Simulation summary

We ran HSE06 with spin–orbit coupling on CaAuScSe3 (space group P2_1/m, no. 11) and found that its undoped Seebeck coefficient (third, 300 K) is -123 μV/K, its undoped Seebeck coefficient (third, 600 K) is -123 μV/K and its undoped Seebeck coefficient (third, 900 K) is -116 μV/K. When PdWS2Se2 (space group P-3m1) is calculated with HSE06 (remark: doubtful: it includes the strain energy of another functional's geometry), the formation energy is -0.21 eV/atom. When Sr2MgZrS5 (space group Cmc21) is calculated with r2SCAN, the elastic constant (C11) is 110 GPa, the elastic constant (C12) is 22.1 GPa, the elastic constant (C13) is 23.4 GPa, the elastic constant (C22) is 65.7 GPa, the elastic constant (C23) is 26.1 GPa and the elastic constant (C33) is 46.7 GPa. When Mg4RhPtGe2 (space group P-6m2, no. 187) is calculated with r2SCAN, the field gradient Vzz (Rh) is 2.69 ×10²¹ V/m² and the field gradient's asymmetry (Rh) is 0.00.